| Compound | Symmetry | Theory | Result |
|---|---|---|---|
| MoH2 (molybdenum hydride) | Fm-3m | PET-MAD-S 1.6 (machine-learned potential) | unit cell volume (12 atoms) 84.78 Å³ |
| CoB (cobalt boride) | Cmcm | GGA-PBE | volume of the conventional unit cell 62.44 Å³; number of formula units Z 4 |
| α-Si3N4 | - | HSE06 hybrid DFT | cell volume V 291.8 Å³; number of formula units Z 4 |
| Ca8La8Fe8Sn7GeO48 | P1 | r2SCAN+U | unit-cell volume (80 atoms) 984.0 Å³ |
| C2H6OSe | P-1 | r2SCAN+D4 | volume of the unit cell 192.8 Å³; number of atoms in the cell 20 |
| Zn5InTe6 (zinc indium telluride) | R3m | r2SCAN meta-GGA | cell volume V (hexagonal axes) 2097 Å³; number of atoms in the cell 72 |
| Sc-Ni-Ga compound Sc2NiGa | P4/mmm | DFT-LDA | cell volume V 64.51 Å³; number of formula units Z 1; volume per atom 16.13 Å³ |
| LiCoSeCl | P4/nmm | r2SCAN+rVV10 | unit cell volume 144.2 Å³; number of atoms in the cell 8 |